KMo3Te3 [P63/m] by DFT (PBEsol) (remark: doubtful: two programs disagree under PBEsol) → volume of the conventional unit cell (14 atoms) 365.0 Å³
RuReV2 [#225] by vdW-DF-C09 → volume of the conventional unit cell (16 atoms) 215.6 Å³
InAl3YN5 [#44] by DFT (PBE) → volume of the conventional unit cell (20 atoms) 214.9 Å³
Sn2Ni2Sr2N [#12] by DFT (PBEsol) → volume of the conventional unit cell 290.8 Å³, number of formula units Z 2
Ti2N2O [#139] by WC → volume of the conventional unit cell (Z = 2) 140.2 Å³
Au2Mn [#139] by rSCAN → volume of the conventional unit cell (Z = 2) 100.4 Å³
NiCu3 [Cmmm] by PET-OMat-S (machine-learned potential) → volume of the conventional unit cell (8 atoms) 91.75 Å³
B6N3As2P [P31m] by GFN1-xTB (tight binding) → volume of the conventional unit cell 113.9 Å³, number of atoms in the cell 12, volume per atom 9.493 Å³
ordered CdSe0.375Te0.625 [#156] by PET-OMAD-S (machine-learned potential) → volume of the conventional unit cell 510.5 Å³, number of atoms in the cell 16, volume per atom 31.91 Å³
TiAl2S4 [#164] by r2SCAN+rVV10 → volume of the conventional unit cell 141.0 Å³, number of atoms in the cell 7
half-Heusler IrHfAs by BEEF-vdW → volume of the conventional unit cell (12 atoms) 232.1 Å³
ordered W0.5Mo1.5Ta [#35] by HSE12s → volume of the conventional unit cell 194.7 Å³, number of atoms in the cell 12
AlScPAs [#8] by HSE06 hybrid DFT → volume of the conventional unit cell (Z = 4) 389.7 Å³, volume per atom 24.36 Å³
dittmarite-type KH2NiPO5 by HSE06 hybrid DFT → volume of the conventional unit cell 218.2 Å³, number of atoms in the cell 20
Hg3La [#221] by PBEsol+D3(BJ) → volume of the conventional unit cell 97.67 Å³, number of formula units Z 1, volume per atom 24.42 Å³
Pb3SiC2 [P3m1] by rev-vdW-DF2 → volume of the conventional unit cell (Z = 1) 124.4 Å³
thallium monoiodide [#160] by r2SCAN+rVV10 → volume of the conventional unit cell (hexagonal axes) 807.3 Å³, number of atoms in the cell 18
Hg3Zn3Se4Te2 [#8] by DFT (PBEsol) → volume of the conventional unit cell 655.3 Å³, number of atoms in the cell 24
columbium carbide [#187] by DFT (PBE) → volume of the conventional unit cell (Z = 1) 23.20 Å³
Co5Mo3 [R32] by PET-OMat-S (machine-learned potential) → volume of the conventional unit cell (hexagonal axes, Z = 3) 299.6 Å³
GeSb4S7 [#164] by r2SCAN+rVV10 → volume of the conventional unit cell (12 atoms) 281.7 Å³
barium metatantalate [#55] by DFT (PBE) → volume of the conventional unit cell 256.1 Å³, number of atoms in the cell 18, volume per atom 14.23 Å³
NaMg4Te4I [P213] by r2SCAN+rVV10 → volume of the conventional unit cell 1326 Å³, number of atoms in the cell 40
EuSb2O4I [#123] by HSE06 hybrid DFT → volume of the conventional unit cell (8 atoms) 140.0 Å³